crystal, space group, functional, result, experimental value
Y3CuZn3, C2/m, r²SCAN, shear modulus 27.9 GPa; Young's modulus 73.8 GPa; Poisson ratio 0.32; density 5.83 g/cm³; hydrostatic bulk modulus 69.4 GPa; universal anisotropy index 0.49, -
Zr6AlC4, Cmcm, r²SCAN, shear modulus 118 GPa; Young's modulus 288 GPa; Poisson ratio 0.22; density 6.10 g/cm³; hydrostatic bulk modulus 168 GPa; universal anisotropy index 0.13, -
Zr4MoZn3, P4/mmm, r²SCAN, shear modulus 45.7 GPa; Young's modulus 121 GPa; Poisson ratio 0.33; density 7.35 g/cm³; hydrostatic bulk modulus 118 GPa; universal anisotropy index 0.31, -
GdZnGe, P63/mmc, r²SCAN, shear modulus 60 GPa; Young's modulus 146 GPa, -
CsAsTe, I-4, r²SCAN+rVV10, shear modulus 2 GPa; Young's modulus 7 GPa, -
LaScHfPt2, I-4m2, r²SCAN, shear modulus 27.5 GPa; Young's modulus 76.3 GPa; Poisson ratio 0.39; density 10.9 g/cm³; hydrostatic bulk modulus 113 GPa; universal anisotropy index 1.3, -
NaCaMn2(HPO4)2(PO4), C2/c, r²SCAN+U, shear modulus 39.9 GPa; Young's modulus 104 GPa; Poisson ratio 0.30; density 3.23 g/cm³; hydrostatic bulk modulus 87.4 GPa; universal anisotropy index 0.40, -
YZnSi, P63/mmc, r²SCAN, shear modulus 67.6 GPa; Young's modulus 163 GPa; Poisson ratio 0.20; density 5.17 g/cm³; hydrostatic bulk modulus 89.2 GPa; universal anisotropy index 0.31, -
Ti6O, P-31m, r²SCAN, shear modulus 69 GPa; Young's modulus 179 GPa, -
Ba2AuSe, Pmmn, r²SCAN+rVV10, shear modulus 15.9 GPa; Young's modulus 41.4 GPa; Poisson ratio 0.30; density 6.33 g/cm³; hydrostatic bulk modulus 34.2 GPa; universal anisotropy index 1.2, -
Ta3Nb4Ni6, R-3m, r²SCAN, shear modulus 99.3 GPa; Young's modulus 259 GPa; Poisson ratio 0.30; density 11.3 g/cm³; hydrostatic bulk modulus 220 GPa; universal anisotropy index 0.11, -
MgCd3S4, I-42m, r²SCAN, shear modulus 18 GPa; Young's modulus 49 GPa, -
SrY5P2S4, P-3m1, r²SCAN, shear modulus 56 GPa; Young's modulus 138 GPa, -
Au2AgAl, P4/mmm, r²SCAN, shear modulus 30.1 GPa; Young's modulus 83.9 GPa; Poisson ratio 0.39; density 13.2 g/cm³; hydrostatic bulk modulus 131 GPa; universal anisotropy index 2.4, -
CsNb5W4Si18N36, P-6, GGA-PBEsol, shear modulus 41 GPa; Young's modulus 103 GPa, -
InSnSbO6, P42nm, r²SCAN, shear modulus 92 GPa; Young's modulus 240 GPa, -
TaMoRh6, P-6m2, r²SCAN, shear modulus 146 GPa; Young's modulus 375 GPa; Poisson ratio 0.29; density 13.1 g/cm³; hydrostatic bulk modulus 291 GPa; universal anisotropy index 0.10, -
NiRhCuZn, F-43m, r²SCAN, shear modulus 54.5 GPa; Young's modulus 149 GPa; Poisson ratio 0.37; density 9.85 g/cm³; hydrostatic bulk modulus 188 GPa; universal anisotropy index 6.2, -
LiCa2AuN2, P42/mnm, r²SCAN, shear modulus 45.3 GPa; Young's modulus 115 GPa; Poisson ratio 0.27; density 5.35 g/cm³; hydrostatic bulk modulus 79.1 GPa; universal anisotropy index 0.93, -
Ba2ZnSi2O7, C2/c, r²SCAN, shear modulus 36.3 GPa; Young's modulus 95.4 GPa; Poisson ratio 0.31; density 4.72 g/cm³; hydrostatic bulk modulus 83.4 GPa; universal anisotropy index 0.74, Ba2ZnSi2O7 (C2/c): density 4.75 g/cm³ (Eu-doped)
KHgF3, Pm-3m, r²SCAN, shear modulus 13.6 GPa; Young's modulus 38.0 GPa; Poisson ratio 0.39; density 5.34 g/cm³; hydrostatic bulk modulus 60.2 GPa; universal anisotropy index 3.5, -
CaCo3C, Pm-3m, r²SCAN, shear modulus 66 GPa; Young's modulus 169 GPa, -
Zr3Ni4Ge2Si2, Immm, r²SCAN, shear modulus 110 GPa; Young's modulus 272 GPa; Poisson ratio 0.24; density 7.38 g/cm³; hydrostatic bulk modulus 173 GPa; universal anisotropy index 0.08, -
Cs6ScSb3, P21/m, r²SCAN+rVV10, shear modulus 7 GPa; Young's modulus 18 GPa, -